DFT results

| crystal | space group | method | result |
|---|---|---|---|
| Ba₂RhSb | Amm2 | r2SCAN+rVV10 | unscreened Drude plasma energy 1.78 eV; lowest unscreened intraband plasma energy over electric-field directions 1.08 eV; ħω of the lowest plasmon 9.39 eV; solar absorptance αs (opaque) 56 %; T_lum (film thickness 10 nm) 34 %; width of the hyperbolic region 0.05 eV |
| Ba₂Ir₂In₃ | C2/m | DFT (r2SCAN) | unscreened Drude plasma energy 2.85 eV; lowest unscreened intraband plasma energy over electric-field directions 2.24 eV; ħω of the lowest plasmon 10.97 eV; plasmonic quality factor −ε1/ε2 at 633 nm 0.01; solar absorptance αs (opaque) 47 %; T_lum (film thickness 10 nm) 34 % |
| CrMnPtGa | F4̄3m | DFT (r2SCAN) | unscreened Drude plasma energy 5.02 eV; ħω of the lowest plasmon 15.03 eV; solar absorptance αs (opaque) 51 %; T_lum (film thickness 10 nm) 30 %; avg. Im ε_inter for λ from 800 to 2500 nm 11 |
| WFe₂Ni₂ | C2/m | DFT (r2SCAN) | unscreened Drude plasma energy 3.19 eV; lowest unscreened intraband plasma energy over electric-field directions 2.72 eV; ħω of the lowest plasmon 14.95 eV; solar absorptance αs (opaque) 38 %; T_lum (film thickness 10 nm) 15 %; width of the hyperbolic region 0.00 eV |